{"compound": "BiLa3O3", "space_group": "C2/m, no. 12", "method": "r2SCAN shifted to the HSE06 gap", "real part of the refractive index for E ∥ b at 589 nm": 2.31, "n(589 nm) at 14° from the a axis": 3.23, "principal index of refraction at λ = 589 nm with vibration direction 42° from c": 4.09}
{"compound": "NiScON", "space_group": "P4/mmm", "method": "r2SCAN shifted to the HSE06 gap", "ordinary refractive index at 589 nm": 2.94, "refractive index along the c axis at 589 nm": 2.78}
{"compound": "tellurium(IV) fluoride (TeF4)", "space_group": "P2_12_12_1, no. 19", "method": "r2SCAN+rVV10 shifted to the HSE06 gap", "refractive index for 589 nm light polarised parallel to the a-axis": 1.66, "real part of the refractive index for E ∥ b at 589 nm": 1.75, "refractive index along the c axis at 589 nm": 1.70}
{"compound": "LaBaSb2S6", "space_group": "P2_1/c, no. 14", "method": "r2SCAN+rVV10 shifted to the HSE06 gap", "real part of the refractive index for E ∥ b at 589 nm": 2.91, "principal index of refraction at λ = 589 nm with vibration direction 35° from c": 3.07, "n(589 nm) at 38° from the a axis": 3.24}
{"compound": "CdAgSrF6", "space_group": "C2, no. 5", "method": "r2SCAN shifted to the HSE06 gap", "principal index of refraction at λ = 589 nm with vibration direction 42° from c": 1.47, "n(589 nm) at 44° from the a axis": 1.57, "real part of the refractive index for E ∥ b at 589 nm": 1.61}
{"compound": "Ba2Sb2Se5", "space_group": "P2_1, no. 4", "method": "r2SCAN+rVV10 shifted to the HSE06 gap", "principal index of refraction at λ = 589 nm with vibration direction 46° from c": 3.00, "real part of the refractive index for E ∥ b at 589 nm": 3.06, "n(589 nm) at 19° from the a axis": 4.03}
{"compound": "KSrCoCl5", "space_group": "C2/c", "method": "r2SCAN+U+rVV10 shifted to the HSE06 gap", "refractive index at 589 nm for light polarized almost perpendicular to the bc plane": 1.62, "principal index of refraction at λ = 589 nm with vibration direction 6° from c": 1.64, "real part of the refractive index for E ∥ b at 589 nm": 1.64}
{"compound": "AmY3S6", "space_group": "P2_1/m, no. 11", "method": "r2SCAN shifted to the HSE06 gap", "refractive index approximately perpendicular to (001) at a wavelength of 589 nm": 1.98, "real part of the refractive index for E ∥ b at 589 nm": 2.15, "n(589 nm) at 4° from the a axis": 2.67}
{"compound": "C32H34", "space_group": "P-1, no. 2", "method": "r2SCAN+rVV10 shifted to the HSE06 gap", "principal index of refraction at λ = 589 nm with vibration direction 31° from c": 1.71, "refractive index n at 7° from [010] (λ = 589 nm)": 1.82, "n(589 nm) at 26° from the a axis": 1.85}
{"compound": "Pd2FrO3", "space_group": "R-3m, no. 166", "method": "r2SCAN shifted to the HSE06 gap", "ordinary refractive index at 589 nm": 2.77, "refractive index along the c axis at 589 nm": 2.17}
{"compound": "Pb2Cs2ICl5", "space_group": "Amm2, no. 38", "method": "r2SCAN+rVV10 shifted to the HSE06 gap", "refractive index for 589 nm light polarised parallel to the a-axis": 2.04, "real part of the refractive index for E ∥ b at 589 nm": 2.22, "refractive index along the c axis at 589 nm": 1.99}
{"compound": "NbMg2AcN4", "space_group": "Pmn2_1, no. 31", "method": "r2SCAN shifted to the HSE06 gap", "refractive index for 589 nm light polarised parallel to the a-axis": 2.51, "real part of the refractive index for E ∥ b at 589 nm": 2.45, "refractive index along the c axis at 589 nm": 2.46}
{"compound": "C10H12IN5O3", "space_group": "P2_1, no. 4", "method": "r2SCAN+rVV10 shifted to the HSE06 gap", "real part of the refractive index for E ∥ b at 589 nm": 1.61, "refractive index approximately perpendicular to (001) at a wavelength of 589 nm": 1.91, "n(589 nm) at 8° from the a axis": 1.99}
{"compound": "CsPN2", "space_group": "C2/c, no. 15", "method": "r2SCAN shifted to the HSE06 gap", "real part of the refractive index for E ∥ b at 589 nm": 1.78, "index of refraction for 589 nm light polarized perpendicular to the bc-plane": 1.79, "refractive index along the c axis at 589 nm": 1.89}
{"compound": "SnPbS2", "space_group": "Pmc2_1, no. 26", "method": "r2SCAN shifted to the HSE06 gap + spin-orbit coupling", "refractive index for 589 nm light polarised parallel to the a-axis": 4.50, "real part of the refractive index for E ∥ b at 589 nm": 4.22, "refractive index along the c axis at 589 nm": 4.41}
{"compound": "Sr3MnTiO7", "space_group": "I4mm", "method": "r2SCAN+U shifted to the HSE06 gap", "ordinary refractive index at 589 nm": 2.45, "refractive index along the c axis at 589 nm": 2.34}
{"compound": "W6NaCCl18", "space_group": "P1, no. 1", "method": "r2SCAN+U+rVV10 shifted to the HSE06 gap", "n(589 nm) at 28° from the a axis": 2.21, "refractive index n at 54° from [010] (λ = 589 nm)": 2.30, "principal index of refraction at λ = 589 nm with vibration direction 22° from c": 2.44}
{"compound": "Co2ZnAgF8", "space_group": "Cmmm, no. 65", "method": "r2SCAN+U shifted to the HSE06 gap", "refractive index for 589 nm light polarised parallel to the a-axis": 1.35, "real part of the refractive index for E ∥ b at 589 nm": 2.35, "refractive index along the c axis at 589 nm": 1.29}
{"compound": "C8H20Ga2O2", "space_group": "P-1", "method": "r2SCAN+rVV10 shifted to the HSE06 gap", "principal index of refraction at λ = 589 nm with vibration direction 29° from c": 1.57, "n(589 nm) at 21° from the a axis": 1.60, "refractive index n at 37° from [010] (λ = 589 nm)": 1.63}
{"compound": "rubidium thiobarbiturate (RbC4O2N2H3S)", "space_group": "C2/m, no. 12", "method": "r2SCAN shifted to the HSE06 gap", "n(589 nm) at 23° from the a axis": 1.55, "real part of the refractive index for E ∥ b at 589 nm": 1.97, "principal index of refraction at λ = 589 nm with vibration direction 13° from c": 2.01}
{"compound": "Ba3Mn2V4O14F2", "space_group": "C2/m", "method": "r2SCAN+U shifted to the HSE06 gap", "n(589 nm) at 35° from the a axis": 1.97, "principal index of refraction at λ = 589 nm with vibration direction 18° from c": 2.01, "real part of the refractive index for E ∥ b at 589 nm": 2.09}
{"compound": "Cs2Ca2BiAs", "space_group": "P4mm", "method": "r2SCAN shifted to the HSE06 gap + spin-orbit coupling", "ordinary refractive index at 589 nm": 3.07, "refractive index along the c axis at 589 nm": 3.47}
{"compound": "NpLi2N2", "space_group": "P-3m1, no. 164", "method": "r2SCAN shifted to the HSE06 gap", "ordinary refractive index at 589 nm": 3.45, "refractive index along the c axis at 589 nm": 2.34}
{"compound": "EuHF10B2", "space_group": "P2_1/m, no. 11", "method": "r2SCAN shifted to the HSE06 gap", "n(589 nm) at 31° from the a axis": 1.38, "real part of the refractive index for E ∥ b at 589 nm": 1.40, "principal index of refraction at λ = 589 nm with vibration direction 54° from c": 1.40}
{"compound": "MgHoRbCl6", "space_group": "P-31c, no. 163", "method": "r2SCAN+rVV10 shifted to the HSE06 gap", "ordinary refractive index at 589 nm": 1.65, "refractive index along the c axis at 589 nm": 1.64}
{"compound": "Bi4O5Br2", "space_group": "P2_1, no. 4", "method": "r2SCAN shifted to the HSE06 gap", "n(589 nm) at 29° from the a axis": 2.32, "real part of the refractive index for E ∥ b at 589 nm": 2.39, "principal index of refraction at λ = 589 nm with vibration direction 37° from c": 2.39}
{"compound": "VSrTlS4", "space_group": "P2_1/m, no. 11", "method": "r2SCAN+rVV10 shifted to the HSE06 gap", "n(589 nm) at 40° from the a axis": 2.75, "principal index of refraction at λ = 589 nm with vibration direction 22° from c": 2.82, "real part of the refractive index for E ∥ b at 589 nm": 2.88}
{"compound": "Cs2PdAs2", "space_group": "Cmcm", "method": "r2SCAN+rVV10 shifted to the HSE06 gap", "refractive index for 589 nm light polarised parallel to the a-axis": 3.08, "real part of the refractive index for E ∥ b at 589 nm": 4.15, "refractive index along the c axis at 589 nm": 4.83}
{"compound": "IrGd2Ba3O9", "space_group": "P-3m1, no. 164", "method": "r2SCAN shifted to the HSE06 gap", "ordinary refractive index at 589 nm": 2.40, "refractive index along the c axis at 589 nm": 2.49}
{"compound": "InHoSrBr6", "space_group": "P-31c, no. 163", "method": "r2SCAN+rVV10 shifted to the HSE06 gap", "ordinary refractive index at 589 nm": 1.96, "refractive index along the c axis at 589 nm": 1.94}
{"compound": "RaCrAs2O8", "space_group": "C2/m, no. 12", "method": "r2SCAN+U shifted to the HSE06 gap", "principal index of refraction at λ = 589 nm with vibration direction 24° from c": 1.91, "refractive index n at 25° from [010] (λ = 589 nm)": 1.95, "refractive index at 589 nm for light polarized almost perpendicular to the bc plane": 2.23}
{"compound": "CrAcO4", "space_group": "I4_1/amd, no. 141", "method": "r2SCAN+U shifted to the HSE06 gap", "ordinary refractive index at 589 nm": 2.00, "refractive index along the c axis at 589 nm": 2.13}